Simulation summary

When Ta6InSb in No. 200 is calculated with r2SCAN, the energy above the hull (EAH) is 66 meV atom⁻¹, the crystal binding energy relative to isolated atoms is 6.64 eV atom⁻¹, the density of states at the Fermi energy is 1.24 per eV per atom, the bare electronic specific heat coefficient γ is 23.36 mJ/(mol K²), the mass density is 14.85 g/cc and the heat of formation with spin-orbit effects included is -0.058 eV atom⁻¹.

We ran r2SCAN on CaHfZrIr2 in No. 119 and found that its energy above the hull (EAH) is 26 meV atom⁻¹, its crystal binding energy relative to isolated atoms is 6.48 eV atom⁻¹, its density of states at the Fermi energy is 0.68 per eV per atom, its bare electronic specific heat coefficient γ is 8.05 mJ/(mol K²), its mass density is 10.4 g/cc and its heat of formation with spin-orbit effects included is -0.802 eV atom⁻¹.